Computed values

SevenNet-0 (machine-learned potential) run on Hg5Se2Te3 [Cm] finished: unit cell volume (20 atoms) = 690.5 Å³
r2SCANh run on Ag16Cu8AsP7S32 [I-4] finished: unit cell volume = 2573 Å³, number of atoms in the cell = 128
DFT-HSE06 run on LiNiMn2F7 [P-1] finished: unit cell volume (Z = 2) = 264.7 Å³
DFT-r2SCAN run on BaCu2Si [Pmmn] finished: unit cell volume (8 atoms) = 168.9 Å³, volume per atom = 21.12 Å³
AM05 run on Mg2SiGeO6 [Cm] finished: unit cell volume = 213.9 Å³, number of formula units Z = 2
DFT-HSE06 run on Rb3KIn4As4H4 [R3m] finished: unit cell volume (hexagonal axes) = 1266 Å³, number of formula units Z = 3
r2SCAN0 run on rutile-type RuO2 finished: unit cell volume (6 atoms) = 62.16 Å³
DFT-PBEsol run on Al6P4SbAs [Cm] finished: unit cell volume (24 atoms) = 531.2 Å³
mBEEF run on Ba2SrZr2PbO9 [P-3m1] finished: unit cell volume (15 atoms) = 224.9 Å³
DFT-r2SCAN run on PbHfO3 [R3m] finished: unit cell volume (hexagonal axes) = 216.0 Å³, number of atoms in the cell = 15
r2SCAN+rVV10 run on shandite-type Ni3In2S2 finished: unit cell volume (hexagonal axes, 21 atoms) = 331.8 Å³
PET-OMat-S (machine-learned potential) run on Fe8Ga [I4/mmm] finished: unit cell volume = 210.8 Å³, number of formula units Z = 2, volume per atom = 11.71 Å³
DFT-PBE run on In3PAs2 [P3m1] finished: unit cell volume = 171.5 Å³, number of formula units Z = 1, volume per atom = 28.58 Å³
DFT-r2SCAN run on MnGe2O6 [Pbcn] finished: unit cell volume = 328.3 Å³, number of formula units Z = 4
DFT-r2SCAN run on BaHgO2 [P63/mmc] finished: unit cell volume (8 atoms) = 191.4 Å³
DFT-r2SCAN run on Ti3NiS6 [R-3] finished: unit cell volume (hexagonal axes) = 507.5 Å³, number of atoms in the cell = 30